Simulation summary

DFT (r2SCAN) run on V₆ReOs (#123) finished: mean Bader charge (V) = 0.70 e, mean Bader charge (Re) = -1.96 e, mean Bader charge (Os) = -2.24 e
r²SCAN+rVV10 run on MgGa₂Te₂Se₂ (#1), at 600 K finished: cubic forces at classical thermal displacements percent of harmonic = 27, four phonon percent of heat carrying phonons scattering = 14, tunnelling percent of conductivity = 3
HSE06 with spin–orbit coupling run on Zr2N2S (P63/mmc) finished: undoped Seebeck coefficient (a, 900 K) = -292 μV/K
hybrid DFT (HSE06) run on ZnGa₂TeO₆ (#15) finished: electronic permittivity = 4.08, refractive index = 2.02, birefringence = 0.115, reflectance below the gap = 0.114, electronic polarisability = 14.6 Å³ per formula unit
r²SCAN+rVV10 run on CuMgBeInTe₄ (#82) finished: Young's modulus = 58 GPa
r²SCAN+rVV10 run on Y₆WBi₂ (#189) finished: states at the Fermi level per eV per atom of its element (Y 4d) = 0.55, states at the Fermi level per eV per atom of its element (W 5d) = 0.23, states at the Fermi level per eV per atom of its element (Bi 6s) = 0.009, states at the Fermi level per eV per atom of its element (Bi 6p) = 0.083
DFT (r2SCAN) run on Bi/N-terminated diamond(110) finished: interface energy = 6.30 J/m²
DFT (r2SCAN) run on Hg₆Si₂O₇ (#12) finished: electron Frohlich coupling = 1.60, electron polaron binding = 58 meV, electron polaron mass = 0.71 m_e, hole Frohlich coupling = 2.15, hole polaron binding = 83 meV, hole polaron mass = 1.6 m_e
DFT (LDA) run on Ca₂Ti₂SnO₈ (#12), -1.5% uniaxial strain along [001] (remark: doubtful) finished: mean electron effective mass = 2.19 m_e
r²SCAN+rVV10 run on Pm3̄m Fe₄N(111)/P3̄c1 Mg₄Nb₂O₉(0001) interface (remark: this method failed a lab check: work of separation) finished: work of separation = 1.37 J/m²
r²SCAN+rVV10 run on amorphous Hf₀.₅₈Si₀.₂₅Nb₀.₁₇O₂.₀₈ (remark: a learned potential made the glass) finished: Cahill-Pohl minimum thermal conductivity at 300 K = 0.86 W/(m K), Cahill-Pohl minimum thermal conductivity at high temperature = 0.94 W/(m K), longitudinal speed of sound = 4.47 km/s, transverse speed of sound = 2.46 km/s
DFT (r2SCAN) run on Sn2(PO4)Cl (Ama2) finished: electrons per atom (filled shells, O 2p) = 5.0, band centre from the valence band top (filled shells, O 2p) = -4.61 eV, electrons per atom (filled shells, Cl 3p) = 5.5, band centre from the valence band top (filled shells, Cl 3p) = -2.52 eV